Calculated properties

Calculations on monoclinic Au4Ag2Cd3 [C2/m] ((010) biaxial strain, ε = -1.6%) with HSE12s (remark: doubtful: the k-mesh, or the interpolation on it, may be too coarse) yield a cell volume per atom of 18.6 Å3/atom.
With DFT (r2SCAN), we obtain for monoclinic TlAgMoO4 [P2_1/m] a computed Eg of 2.80 eV.
Calculations on cubic AgNiSn [F-43m] with DFT (PBEsol) yield a C44 of 24.92 GPa, a Poisson's ratio (Hill) of 0.388, a polycrystalline longitudinal elastic wave velocity vl of 4.080 km s⁻¹, a transverse elastic wave velocity in the polycrystal of 1.745 km s⁻¹ and a Debye characteristic temperature from elastic data of 225.0 K.
Calculations on rhombohedral Cs2KYH6 [R-3m] with r2SCAN+U, at the ground state's structure yield an estimated depth of the Ce³⁺ 5d level below the conduction band edge of 0.94 eV.